Simulation summary

[an estimate of Ce³⁺'s light (r2SCAN+U ΔSCF and a learned potential's force constants)] Sr2ScO3F (P4/nmm): estimated Stokes shift for trivalent cerium = 0.73 eV, estimated PL linewidth of each Ce(III) doublet component at T = 300 K = 335 meV
[DFT-r2SCAN] Ni2PdGe2 (No. 6): germanium 4p occupation number per atom = 2.9, DOS-weighted average of E − EF over occupied Ge 4p states = -4.37 eV
[DFT-r2SCAN] CaMg3Pd (No. 62): Pd NQCC (absolute value) = 45.7 MHz, highest NQR transition frequency for Pd = 13.6 MHz
[optPBE-vdW] Mn5Ge (No. 164) (remark: doubtful): heat of formation = -0.01 eV/atom
[r2SCAN+DMFT at 600 K, paramagnetic] SrRu3O9 (No. 11), double counting: following, kelvin: 600: DMFT gap in the paramagnetic phase = 0.0 eV
[DFT-r2SCAN] BaAg5 (P6/mmm): √⟨u_c²⟩ of Ba at 298 K = 0.146 Å, rms displacement of Ba perpendicular to c at 298 K = 0.118 Å, √⟨u_c²⟩ of Ag at 298 K = 0.102 Å, rms displacement of Ag perpendicular to c at 298 K = 0.124 Å
[r2SCAN + SOC] Ba2CaSeO6 (Fm-3m): valence-band split-off energy = 0.018 eV, SOC-induced valence-band spin splitting = 0.00 meV, valence-band linear Rashba/Dresselhaus spin-splitting coefficient = 0.00 eV Å, conduction-band spin splitting = 0.00 meV, conduction band spin splitting parameter αc = 0.00 eV Å
[DFT-r2SCAN] Mn2Pt9Ga (P4/mmm): G = 81.3 GPa, Young's modulus (Y) = 218 GPa, Poisson's ratio ν = 0.34, crystallographic density Dx = 17.9 g/cc, bulk modulus −V(∂P/∂V) = 231 GPa, A^U = 0.28
[DFT-r2SCAN] SrAgAu2Zn (I-4m2): interband contribution to ε2 at 0.5 eV = 35, interband contribution to ε2 at 0.75 eV = 48, interband contribution to ε2 at 1 eV = 37, interband contribution to ε2 at 1.25 eV = 26, interband contribution to ε2 at 1.5 eV = 21, interband contribution to ε2 at 2 eV = 8.0
[r2SCAN+U+rVV10] Mn2AtCl3 (No. 164): energy separation to the next valence band of the same spin = 0.00 eV
[DFT-PBEsol] NaReO4 (No. 141): elastic constant C44 = 4.39 GPa
[DFT-r2SCAN] BaCuO2 (No. 194): G = 12.5 GPa, Young's modulus (Y) = 34.9 GPa, Poisson's ratio ν = 0.39, crystallographic density Dx = 4.41 g/cc, bulk modulus −V(∂P/∂V) = 50.5 GPa, A^U = 1.2; vs expt.: BaCuO2 (Im-3m): bulk modulus = 114 GPa
[DFT-r2SCAN] SmCuSn (No. 186): energy of the highest-frequency phonon mode = 23 meV
[DFT-r2SCAN] Ca4PtZn (C2/c): principal component of the electric field gradient at the zinc site = 1.04 ×10²¹ V/m², asymmetry parameter η of the Zn EFG tensor = 0.20, Zn NQCC (absolute value) = 3.06 MHz, highest NQR transition frequency for Zn = 0.910 MHz
[DFT-HSE06] LaAlO3 (P-1): calculated minimum vertical gap between the valence and conduction bands = 6.02 eV, calculated band-gap energy (incl. SOC) = 6.02 eV; vs expt.: LaAlO3 (perovskite, R-3c): band gap = 5.6 eV
[r2SCAN+rVV10] Tl2Ag2PuSe4 (C2/m): G = 16.3 GPa, Young's modulus (Y) = 43.2 GPa, Poisson's ratio ν = 0.33, crystallographic density Dx = 8.38 g/cc, bulk modulus −V(∂P/∂V) = 41.6 GPa, A^U = 0.18